{"compound": "trigonal Sn2PtSe6", "space_group": "P-3m1", "method": "r²SCAN", "remark": "doubtful: it includes the strain energy of another functional's geometry", "enthalpy of formation [eV per atom]": -0.44}
{"compound": "hexagonal La3IrAl3Sn2", "space_group": "P-62m", "method": "r²SCAN", "enthalpy of formation [eV per atom]": -0.80}